Calculations on SbTe7S16 (R-3m) with HSE06+D3 yield a total magnetic moment per atom of 0.00 μB/atom. With r2SCAN+rVV10, we obtain for Na2CeSbTe4 (P2/m, No. 10) a total magnetic moment per atom of 0.12 μB/atom. Calculations on CaPd3 (Pm-3m, No. 221) with r²SCAN yield a total magnetic moment per atom of 0.00 μB/atom. Calculations on GeSCl2 (Pna21, No. 33) with HSE06 yield a total magnetic moment per atom of 0.00 μB/atom. Calculations on MnTiF6 (manganese(II) hexafluorotitanate) (Fm-3m, No. 225) (+2% strain along [111], no Poisson relaxation) with PBEsol+U yield a total magnetic moment per atom of 0.62 μB/atom. With r²SCAN, we obtain for CoGa (R-3, No. 148) (remark: the magnetic order is undecided) a total magnetic moment per atom of 0.18 μB/atom. With r²SCAN, we obtain for MgP2O6 (magnesium metaphosphate) (C2/c, No. 15) a total magnetic moment per atom of 0.00 μB/atom. Calculations on FeIrPt6 (I4/mmm, No. 139) (+1% biaxial strain parallel to (001)) with PBEsol yield a total magnetic moment per atom of 0.55 μB/atom. With r²SCAN, we obtain for Mn2FeRh (F-43m, No. 216) a total magnetic moment per atom of 0.72 μB/atom. Calculations on Mg3Ir8Ge4 (Pm-3m, No. 221) with r²SCAN yield a total magnetic moment per atom of 0.00 μB/atom. With PBEsol+U, we obtain for KFeO6I (P312, No. 149) (5 GPa) a total magnetic moment per atom of 0.44 μB/atom. With r2SCAN+U, we obtain for MgMn2O4 (magnesium manganite) (I41/a, No. 88) a total magnetic moment per atom of 0.00 μB/atom. As measured, MgMn2O4 (phase not stated) has a saturation moment per atom of 0.029 μB (4.2 K, approximate).